First-principles data

r²SCAN predicts that L12 CrPt₃ (space group No. 221) (T = 600 K) has a frequency below which heat is carried (50%) of 63 cm-1 and a frequency below which heat is carried (90%) of 136 cm-1.